First-principles data

[r2SCAN] orthorhombic Co1 O6 Pt3 (space group #65), at 4 GPa (remark: not the ground state): lowest optical-branch frequency at the BZ center (negative for an imaginary mode) = 114.2 cm-1
[PBEsol+DMFT] Nb2AlC MAX phase (space group P63/mmc): maximum PM-phase persistent d-shell moment = 0.062 μB, maximum equal-time d-shell moment = 1.696 μB, quasiparticle mass renormalization = 1.081
[PBEsol] trigonal Ge1 Si1 Ta1 (space group #151) (remark: doubtful: the average over energy may be far from the value at the Fermi level itself, and can even change the other way): DOS near EF (about ±0.2 eV) = 0.356 states/eV per atom
[PBEsol] monoclinic Fe1 Ir3 (space group #10): total magnetic moment per atom = 0.00 μB per atom
[HSE06] monoclinic F6 Fr1 K5 (space group #12): calculated electronic band gap = 7.49 eV
[PET-OMat-S (machine-learned potential)] monoclinic Hg1 K2 Se2 (space group #12): volume per atom = 39.6 Å³/atom
[r2SCAN] Ca4CuAg3 (space group Pmm2): density of states at the Fermi level = 0.59 per eV per atom
[r2SCAN+rVV10] La4ScTe7 (space group Cm): ρ × λ (worst axis) = 450 ×10⁻¹⁶ Ω m²
[r2SCAN] monoclinic C2 N3 Zr8 (space group #12): enthalpy of formation = -1.21 eV/atom
[LDA] tetragonal Cu1 O1 Sc2 Zr1 (space group #123): DOS near EF (about ±0.2 eV) = 0.605 states/eV per atom, Voigt–Reuss–Hill shear modulus = 79.08 GPa, modulus of elasticity (Hill average) = 199.2 GPa, c11 = 263.3 GPa, c12 = 68.48 GPa, c13 = 67.14 GPa
[PET-OMat-S (machine-learned potential)] monoclinic In4 Pb1 Pd6 Sn1 (space group #12): lowest optical-branch frequency at the BZ center (negative for an imaginary mode) = 22.33 cm-1
[r2SCAN+rVV10 and r2SCAN] tetragonal Ba1 S1 Se2 (space group #113): piezoelectric stress coefficient e33 maximized over crystal orientation = 0.37 C/m2, maximum longitudinal piezoelectric strain coefficient = 6.5 pC/N, largest shear piezoelectric strain coefficient = 12.2 pC/N, hydrostatic piezoelectric strain coefficient (magnitude) = 0.0 pC/N, highest longitudinal piezoelectric coefficient g = 58.6 mV m/N, maximum k_t² = 1.7 %
[r2SCAN + spin-orbit coupling] triclinic O12 Ti3 Y4 (space group #2), mobile holes (h⁺): S (300 K, doping 1e+18 cm⁻³) = 671 μV K⁻¹, S (300 K, doping 1e+19 cm⁻³) = 472 μV K⁻¹, S (300 K, doping 1e+20 cm⁻³) = 274 μV K⁻¹, S (300 K, doping 1e+21 cm⁻³) = 87 μV K⁻¹
[r2SCAN] BaSn2BrF5 (space group P4/nmm), 119Sn Mössbauer spectrum: mean isomer shift δ with respect to CaSnO3 or SnO2 = 4.05 mm/s
[r2SCAN] tetragonal ordered Ba0.8Ca0.2ZrO3 (space group #123): calculated electronic band gap = 3.70 eV
[r2SCAN shifted to the HSE06 gap] orthorhombic As2 O6 Pd1 (space group #53): n (E ∥ a, λ = 589 nm) = 1.92, refractive index nb at 589 nm = 1.89, RI at 589 nm (along c) = 1.80
[derived from diffusion Monte Carlo on cohesion (with LDA's fixed nodes) and from the RPA on formation and cohesion (on r2SCAN's orbitals)] orthorhombic BaBr2 (space group Pnma): cohesive energy missed by the RPA = 0.29 eV/atom
[PBEsol] (11-20)-oriented trigonal Cu2 Ni7 surface (space group #162), 4.3 Å film: surface energy per unit area = 2.51 J/m^2
[HSE06] monoclinic Ba4 Ir3 O10 (space group #14): largest principal hole effective mass = 39 m_e, DOS effective mass m*_DOS (holes) = 2.1 m_e, effective valence band density of states (300 K) = 7.9e+19 cm⁻³
[r2SCAN with HSE06 band edges] GeIrSe (space group P21), N on Se's site, site 2a at 0.34 0.26 0.94, in the growth that favours it most (remark: further charges may be stable): formation energy (charge 0, Fermi level at VBM) = 3.69 eV, formation energy (charge -1, Fermi level at VBM) = 3.94 eV
[r2SCAN with HSE06 band edges] K2AgSb3O9 (space group Pn-3), Si on Sb's site (remark: further charges may be stable): acceptor level (0/−) above Ev = 1.60 eV, acceptor level (0/−) below Ec = 1.32 eV
[r2SCAN] tetragonal Ca1 Fe2 P1 Si1 (space group #107): shear elastic modulus = 72.9 GPa, elastic modulus (E) = 179 GPa, Poisson's ratio = 0.23, calculated density = 4.56 g/cm³, bulk modulus B = 110 GPa, universal anisotropy index (5G_V/GR + KV/KR − 6) = 0.13
[r2SCAN] monoclinic Am2 B2 Mg1 O6 (space group #12): Vzz at the Mg nucleus = 1.14 ×10²¹ V/m², electric field gradient asymmetry η at the magnesium nucleus = 0.51, abs(CQ) for Mg = 5.49 MHz, highest ν_NQR(Mg) = 1.57 MHz, Vzz at the B nucleus = 2.59 ×10²¹ V/m², electric field gradient asymmetry η at the boron nucleus = 0.07
[r2SCAN] monoclinic Ca8 Rh1 Sn2 (space group #12), 119Sn Mössbauer spectrum: Sn Mössbauer isomer shift with respect to CaSnO3 or SnO2 = 1.83 mm/s, quadrupole splitting ΔEQ of Sn = 0.51 mm/s, Vzz at the Sn nucleus = 5.42 ×10²¹ V/m², electric field gradient asymmetry η at the tin nucleus = 0.97